TiMn4Ga2Sn (I4/mmm) / r²SCAN+rVV10 / density ρ 7.13 g cm⁻³ / atomisation energy per atom 3.73 eV per atom / Fermi-level density of states 0.22 per eV per atom
BaMnTeO6 (Imma) / r²SCAN+U / density ρ 5.71 g cm⁻³ / E_hull (compound itself excluded from the hull) 96 meV/atom
BaCu (P63/mmc) / DFT (r2SCAN) / density ρ 4.65 g cm⁻³ / atomisation energy per atom 3.01 eV per atom / Fermi-level density of states 0.53 per eV per atom
HF (Cmc21) / DFT (r2SCAN) / density ρ 1.92 g cm⁻³ / E_hull (compound itself excluded from the hull) -1606 meV/atom; vs expt.: density = 1.653 g/cm³ (solid, 179.4 K)
beta-VTeO4 / r²SCAN+U / density ρ 4.95 g cm⁻³ / E_hull (compound itself excluded from the hull) 10 meV/atom
LaCo2 (R-3m) / DFT (PBE) / density ρ 8.70 g cm⁻³ / E_hull (compound itself excluded from the hull) 43 meV/atom / atomisation energy per atom 4.79 eV per atom / Fermi-level density of states 0.86 per eV per atom
CuMnVO4 (Cmcm) / DFT (r2SCAN) / density ρ 4.86 g cm⁻³ / E_hull (compound itself excluded from the hull) 30 meV/atom / atomisation energy per atom 5.29 eV per atom
SrOsPtB2 (Fdd2) / DFT (PBE) / density ρ 10.37 g cm⁻³ / E_hull (compound itself excluded from the hull) 39 meV/atom / atomisation energy per atom 6.07 eV per atom / Fermi-level density of states 0.18 per eV per atom